Formula  Symmetry  System  Functional  Result  measured
cubic AuTi3O  Pm-3m  -  r2SCAN  highest magnetic moment on any atom 0.40 μ_B; magnitude of the spin polarization at the Fermi level 57 %  -
tetragonal BeSi2As2  I41/amd  -  PET-OMAD, Reuss's bound at 300 K (on a structure that the potential relaxed and DFT didn't)  MLIP-predicted bulk modulus (Reuss average) at 300 K 78 GPa  -
tetragonal SnCd2Se4  I-4  -  HSE06  calculated bandgap energy 1.7 eV  -
tetragonal BaU2O7 (barium diuranate)  I41/amd  -  r2SCAN+U  formation enthalpy -3.3 eV atom⁻¹  formation enthalpy = -3237.2 kJ/mol (298.15 K, solution calorimetry)
Nb2CP  P63/mmc  -  r2SCAN  mean atomic volume 14 A^3/atom  -
orthorhombic ZnCs2SiTe4  Imm2  -  r2SCAN+rVV10  net magnetization 0.0 μB/atom  -
tetragonal ZnSr2As2  I4/mmm  -  PBEsol  softest optical mode frequency at q = 0 (negative if unstable) 34.08 cm^-1  -
tetragonal HgMgS2  P-4m2  -1% [001] uniaxial strain  MS2  hole effective mass m_h* harmonically averaged over directions 0.425 m_e; total energy per atom referenced to zero strain 0.208 meV per atom; σ (uniaxial, tension positive) -0.238 GPa  -
orthorhombic PdPuB2  Pnma  -  PBE  highest magnetic moment on any atom 4.68 μ_B; volume magnetization μ_0M 1.22 T; magnitude of the spin polarization at the Fermi level 72 %; E(lowest non-FM order) − E(FM) 54.5 meV per magnetic atom  -
Nb3Al  Immm  on the lattice of Mo3Al  LAK  electronic DOS in a window of about ±0.2 eV centered on the Fermi energy 0.894 states/eV per atom; mean Fermi velocity ⟨v_F⟩ 3.673 10⁵ m/s  -
cubic CuBiCs2Br6  Fm-3m  -  r2SCAN  mean atomic volume 34 A^3/atom  -
monoclinic Co5O8  C2/m  -  r2SCAN+U  highest magnetic moment on any atom 2.62 μ_B  -